Simulation summary

Si (space group P2$_1$/m) by r²SCAN+rVV10 => unit cell volume (10 atoms) 206.4 Å³, volume per atom 20.64 Å³
CsNbI$_4$Cl$_2$ (space group Cm) by HSEsol => unit cell volume (Z = 2) 636.6 Å³
HfNb3C (space group Pnma) by r2SCAN => unit cell volume (Z = 4) 319.4 Å³, volume per atom 15.97 Å³
CrAl2 (space group Cmcm) by r2SCAN => unit cell volume (Z = 4) 177.7 Å³